First-principles data

| Formula | Symmetry | Method | Result |
|---|---|---|---|
| CuTiS3 | P21/m | r2SCAN+rVV10 | unit-cell volume 187.1 Å³; number of atoms in the cell 10 |
| BaPtNiAl5 | Imm2 | SevenNet-0 (machine-learned potential) | unit-cell volume (16 atoms) 313.2 Å³ |
| Cs3K3TeS2Se3 | R3 | DFT-HSE06 | unit-cell volume (hexagonal axes) 1474 Å³; number of formula units Z 3; volume per atom 40.95 Å³ |
| Sn5PbSi4Ge2 | P1 | MACE-MPA-0 (machine-learned potential) | unit-cell volume 337.6 Å³; number of formula units Z 1; volume per atom 28.13 Å³ |
| CsCu2BrCl2 | P21/m | r2SCAN+rVV10 | unit-cell volume 305.6 Å³; number of formula units Z 2 |
| SnSi4C2Ge3 | Cm | GFN1-xTB (tight binding) | unit-cell volume 362.2 Å³; number of atoms in the cell 20 |
| Ga4AlAs5 | Imm2 | SevenNet-0 (machine-learned potential) | unit-cell volume 474.6 Å³; number of formula units Z 2 |
| GeBiO2I | I4mm | MACE-MPA-0 (machine-learned potential) | unit-cell volume (Z = 2) 214.7 Å³ |